Calculated properties

LaMg11Pd (C2/m)
functional: r2SCAN
interband part of Im ε(ω) at a photon energy of 0.5 eV: 119
interband part of Im ε(ω) at a photon energy of 0.75 eV: 70
interband part of Im ε(ω) at a photon energy of 1 eV: 43
interband part of Im ε(ω) at a photon energy of 1.25 eV: 36
interband part of Im ε(ω) at a photon energy of 1.5 eV: 31
interband part of Im ε(ω) at a photon energy of 2 eV: 16

C10H6Ga2F4N4 (C2/m), +1.5% uniaxial strain along [001]
functional: r2SCAN+D3(BJ)
cell volume per atom: 12 Å3/atom

Ba3O7Zr2 (I4/mmm), point defect Al(Zr)
functional: HSE06
(+1/−1) level relative to the valence band maximum: 1.05 eV
(+1/−1) level's depth below the conduction band minimum: 3.63 eV

Ba2IrO5 (Pnma)
functional: r2SCAN
modulus of elasticity in shear: 48.4 GPa
Young's modulus (Y): 123 GPa
Poisson coefficient: 0.27
mass density: 7.53 g/cm3
bulk modulus: 88.8 GPa
A^U: 0.07